Compound & Space group & Method & Result \\
\hline
WRuNi2 & P4/mmm & MS-B86bl & conventional cell volume 49.85 Å³; number of atoms in the cell 4 \\
MgLa2 & P4/mmm & GGA-PBEsol & unit cell volume 187.8 Å³; number of formula units Z 2; volume per atom 31.30 Å³ \\
W5Mo3 & P4/mmm & r2SCAN+SOC & unit cell volume 126.4 Å³; number of formula units Z 1 \\
Mn2VO4 & Cm & r2SCAN+U & unit-cell volume (Z = 4) 314.2 Å³ \\
SiTeS & C2 & HSE06+D3(BJ) & unit-cell volume (Z = 4) 336.4 Å³ \\
YScZn & P4/nmm & r2SCAN+rVV10 & cell volume V (Z = 2) 139.1 Å³; volume per atom 23.18 Å³ \\
AcNi2As2 & Pnma & r²SCAN & volume of the unit cell (Z = 4) 376.4 Å³ \\
InN & F-43m & GGA-PBE & unit cell volume 128.0 Å³; number of formula units Z 4 \\
Mg2Be3S4Se & Imm2 & PET-OMAD-S (machine-learned potential) & unit-cell volume 355.4 Å³; number of formula units Z 2; volume per atom 17.77 Å³ \\
PdZn7 & Fm-3m & SevenNet-0 (machine-learned potential) & unit cell volume 468.7 Å³; number of atoms in the cell 32 \\
Sr2Ge3Se8 & C2/m & PET-OMAD-S (machine-learned potential) & volume of the unit cell (Z = 2) 679.7 Å³; volume per atom 26.14 Å³ \\
Ag5Ge & C2/m & BEEF-vdW & cell volume 223.2 Å³; number of atoms in the cell 12 \\
FeRu3 & Pm-3m & PET-OMat-S (machine-learned potential) & cell volume V 52.23 Å³; number of atoms in the cell 4; volume per atom 13.06 Å³ \\
Sr3SeTe2 & P-6m2 & r²SCAN & volume of the conventional unit cell (6 atoms) 214.0 Å³ \\
ordered SnS1.5Se0.5 & P-1 & MACE-MPA-0+D3(BJ) (machine-learned potential) & conventional cell volume (12 atoms) 276.0 Å³; volume per atom 23.00 Å³ \\
InAl5PSb5 & P3m1 & MACE-MPA-0 (machine-learned potential) & conventional cell volume (Z = 1) 349.0 Å³; volume per atom 29.08 Å³ \\